{"formula": "a-Fe₇₁B₂₃Ge₆", "xc": "r2SCAN meta-GGA", "remark": "a learned potential made the glass", "vibrational entropy at 300 K [k_B per atom]": 2.98, "zero-point vibrational energy (ZPVE) [meV per atom]": 50.4}